Calculated properties

Rb2ThI5Cl (I4mm) was studied in r2SCAN+rVV10, where its mean net atomic charge of Rb from Bader analysis equals 0.88 e, its mean net atomic charge of Th from Bader analysis equals 2.30 e, its mean net atomic charge of I from Bader analysis equals -0.67 e and its mean net atomic charge of Cl from Bader analysis equals -0.72 e.

Within r2SCAN, Ba2SrPt7B2 (R-3m, #166) is found to have an interband ε_2 at 3 eV of 11 and an interband ε_2 at 5 eV of 6.6.

Within r2SCAN, Ir3B2 (Fdd2, #43) is found to have a bare Drude plasma energy of 3.99 eV, a smallest principal Drude plasma energy ħω_p of 3.28 eV, a plasmonic figure of merit −ε′/ε″ at 633 nm of 0.03, a total solar absorptance of an opaque surface of 43 %, a luminous transmittance of a 10 nm thick film of 24 % and a bandwidth of hyperbolic dispersion of 0.00 eV.

Within PBEsol, CsLaSn2O6 (P4/mmm, #123) (-1% uniaxial strain along [001]) is found to have a strain-induced change in total energy of 1.224 meV per atom and an applied uniaxial stress (σ > 0 for tension) of -2.655 GPa.